formula  space group  case  functional  remark  result
Cs2CaCl4  No. 139  -  HSE06 hybrid DFT  -  calculated minimum vertical gap between the valence and conduction bands 6.62 eV; calculated energy gap including spin-orbit interaction 6.51 eV
Si2CGe  No. 12  -  DFT (PBEsol)  -  lattice parameter along the a axis 11.63 Å; lattice parameter b 3.505 Å; cell length c 6.299 Å; density 3.699 g cm⁻³; mean NN distance 1.962 Å; lattice parameter β (conventional cell) 99.94 deg
Rb4US5  I4/m  -  r2SCAN shifted to the HSE06 gap + SOC  -  n_⊥c (λ = 589 nm) 2.12; refractive index for 589 nm light polarised parallel to the c-axis 3.11
La2In3Ge  No. 25  -  r2SCAN meta-GGA  -  direction-averaged Drude plasma frequency 3.169 eV; ⟨ρλ⟩ (orientational average) 24.96 10⁻¹⁶ Ω m²
YSi2TaO8  No. 82  -  PBE0  -  calculated min. direct gap 5.897 eV
Fe2Co5  No. 12  (401) surface  r2SCAN meta-GGA  -  vacuum work function 4.84 eV
C12H16Cl4N2O6Pt  No. 2  at 8 GPa  HSE06+D3(BJ)  doubtful: the cell isn't fully relaxed  electron effective mass m* 1.35 m_0
cooperite (platinum(II) sulfide)  -  at 300 K  r2SCAN meta-GGA  -  phonon frequency at which cumulative κ_lat reaches 50% of the total 70 cm^-1; phonon frequency at which cumulative κ_lat reaches 90% of the total 137 cm^-1
PdRuCl6  C2/m  -  r2SCAN+rVV10  -  electron effective mass m* 5.00 m_0
Ca2Ni4ZnP3  No. 115  (112) surface, NiP termination above Ca2Ni2ZnP  r2SCAN meta-GGA  -  surface energy γ 1.05 J/m²
La2MgRh4Si3  No. 115  -  r2SCAN meta-GGA  -  average imaginary part of the interband relative permittivity (800–2500 nm) 33
Sr2CuIn7  P-4m2  -  r2SCAN meta-GGA  -  ε″ (interband, 0.5 eV) 41; ε″ (interband, 0.75 eV) 28; ε″ (interband, 1 eV) 27; ε″ (interband, 1.25 eV) 26; ε″ (interband, 1.5 eV) 31; ε″ (interband, 2 eV) 25